Ba3CoRu2O9 (P-3m1) / r²SCAN+U / conduction-band effective mass: 12.00 m_e
Sr8AsP3I4 (R-3m) / r²SCAN+rVV10 / closest Sr–P contact distance: 3.02 Å / closest Sr–As contact distance: 3.05 Å / closest Sr–I contact distance: 3.50 Å
GaAmTeO6 (P-31c) / r2SCAN / average QTAIM atomic volume of Ga: 6.9 Å³ / average QTAIM atomic volume of Am: 18.4 Å³ / average QTAIM atomic volume of Te: 8.4 Å³ / average QTAIM atomic volume of O: 13.8 Å³
AgRh2Te4 (C2/m) / r²SCAN+rVV10 / ρ: 8.29 g cm⁻³ / E_hull (compound itself excluded from the hull): 67 meV atom⁻¹ / E_coh per atom: 3.89 eV/atom / density of states at the Fermi energy: 0.15 per eV per atom
Ta2Si on a GaN(0001) substrate / r2SCAN / interfacial energy: 1.60 J m⁻²
V2CrPt9 (P4/mmm) / r2SCAN / magnitude of ms(V) with SOC: 1.51 μB / magnitude of ms(Cr) with SOC: 3.29 μB / magnitude of ms(Pt) with SOC: 0.13 μB / net spin magnetic moment including spin–orbit interaction: 5.48 μB per formula unit
RhIrZnIn (F-43m), 193Ir Mössbauer spectrum / r2SCAN / chemical isomer shift of Ir relative to iridium metal: -1.40 mm/s / quadrupolar splitting for Ir: 0.00 mm/s
(10-12) GeV2S4 surface (P-3m1) / r2SCAN / surface energy per unit area: 0.56 J m⁻²